Computed values

Ag2InMn2S6 (C2/m) by r²SCAN → magnetic moment at the Ag site -0.06 μB, magnetic moment at the Mn site 3.60 μB
MnO6Sr2U (P2_1/c) by r2SCAN+U → magnetic moment at the Mn site 4.20 μB, magnetic moment at the U site 0.19 μB
CaIrLaO6 (P-31c) by r²SCAN → magnetic moment at the Ir site 0.77 μB, magnetic moment at the O site 0.12 μB
CCo4Mn2Zn2 (I4/mmm) by r²SCAN → magnetic moment at the Mn site 2.72 μB, magnetic moment at the Co site 1.37 μB, magnetic moment at the Zn site -0.08 μB, magnetic moment at the C site -0.26 μB
BaAg2NiF6 (P21/c) by r2SCAN+U → magnetic moment at the Ni site 1.74 μB
Cl2I4PaRb2 (C2/m) by r2SCAN+rVV10 → magnetic moment at the Pa site 0.93 μB
K4LiPa3Te8 (R-3m) by r2SCAN+rVV10 → magnetic moment at the Pa site 1.22 μB
CrMoO4 (C2/c) by r2SCAN+U → magnetic moment at the Cr site 3.02 μB, magnetic moment at the Mo site 0.12 μB
BrCl3CuFr2 (I4mm) by r2SCAN+rVV10 → magnetic moment at the Cu site 0.57 μB, magnetic moment at the Br site 0.08 μB
IrNiPtRu (P4mm) by r²SCAN → magnetic moment at the Ni site 0.66 μB, magnetic moment at the Ru site -0.13 μB, magnetic moment at the Ir site 0.13 μB, magnetic moment at the Pt site 0.04 μB
nickel metavanadate (NiV2O6) (C2/c) by r2SCAN+U → magnetic moment at the Ni site 1.70 μB, magnetic moment at the V site 0.05 μB
Au2NaO4 (I4_1/a) by r²SCAN → magnetic moment at the Au site 0.12 μB, magnetic moment at the O site 0.17 μB